GeSSe [P3m1] / PBE+D3 / volume of the unit cell: 64.91 Å³ / number of formula units Z: 1 / volume per atom: 21.64 Å³
YLu₃Sc₄In₄O₂ [Amm2] / DFT (PBEsol) (remark: doubtful: it relaxed to a cell whose proportions differ from the given one's by over 8%) / volume of the unit cell: 592.0 Å³ / number of atoms in the cell: 28 / volume per atom: 21.14 Å³
WTi₃O₈ [Immm] / DFT (PBEsol) (remark: doubtful) / volume of the unit cell: 254.1 Å³ / number of formula units Z: 2
BiPTa₂O₄S₄ [Cm] / PBE+D3(BJ) / volume of the unit cell: 444.8 Å³ / number of atoms in the cell: 24
FeCoH [P2/m] / r2SCAN meta-GGA / volume of the unit cell (Z = 4): 116.3 Å³ / volume per atom: 9.690 Å³
ordered Sn₀.₅Ge₀.₂₅Si₀.₂₅ [R3m] / PET-OMat-S (machine-learned potential) / volume of the unit cell (hexagonal axes): 348.0 Å³ / number of atoms in the cell: 12
β-NbPt₃ / MS2 / volume of the unit cell (Z = 4): 245.3 Å³
Fe₈VS₈ [Fm-3m] / r2SCAN meta-GGA / volume of the unit cell (Z = 4): 1170 Å³ / volume per atom: 17.21 Å³
SrAu₄ [Cmmm] / r²SCAN+rVV10 / volume of the unit cell (Z = 2): 228.4 Å³
RuNi3GeSi3 [R3] / DFT (PBEsol) / volume of the unit cell (hexagonal axes): 283.8 Å³ / number of formula units Z: 3
K₁₂PbTi₁₁S₃₀ [P1] / r²SCANh / volume of the unit cell (Z = 1): 1329 Å³
Na₂CdOF₂ [P4/nmm] / r²SCAN+rVV10 / volume of the unit cell: 148.1 Å³ / number of formula units Z: 2
Sc₃Al₃N₂O₆ [C2/m] / MACE-MPA-0 (machine-learned potential) / volume of the unit cell: 306.9 Å³ / number of formula units Z: 2
CdHgZnS₃ [P3m1] / MACE-MPA-0 (machine-learned potential) / volume of the unit cell (6 atoms): 146.8 Å³
Cu₆Sn₅ [C2/c] / r²SCAN+D4 / volume of the unit cell: 766.5 Å³ / number of atoms in the cell: 44 / volume per atom: 17.42 Å³
Al₄Se₄BrClI₂ [P1] / r²SCAN+D3(BJ) / volume of the unit cell: 361.6 Å³ / number of atoms in the cell: 12 / volume per atom: 30.13 Å³
CsSe₃ [P-1] / DFT (PBEsol) / volume of the unit cell: 540.8 Å³ / number of formula units Z: 4
Ti2AlCu [P4mm] / PET-OMat-S (machine-learned potential) / volume of the unit cell: 61.37 Å³ / number of formula units Z: 1
ordered Ga₀.₅Al₀.₅N [P4/nmm] / revTPSS / volume of the unit cell: 71.38 Å³ / number of atoms in the cell: 8 / volume per atom: 8.923 Å³
Na₂CaPbBr₆ [R3] / HSE06 hybrid DFT / volume of the unit cell (hexagonal axes): 986.7 Å³ / number of atoms in the cell: 30 / volume per atom: 32.89 Å³
HfWO4 [I41md] / MACE-MPA-0 (machine-learned potential) / volume of the unit cell (Z = 4): 301.5 Å³ / volume per atom: 12.56 Å³
Sr₃Zn₈Ga₃ [C2/m] / r2SCAN meta-GGA / volume of the unit cell (Z = 2): 558.6 Å³
Sc₂GeSe [I4₁/amd] / r2SCAN meta-GGA / volume of the unit cell: 332.2 Å³ / number of formula units Z: 4
NbTiPd₂Cu₂Al₂ [P-4m2] / MS-PBEl / volume of the unit cell: 116.4 Å³ / number of formula units Z: 1